With r2SCAN, we obtain for MnCN2 in R-3m an enthalpy of formation of -0.3 eV per atom.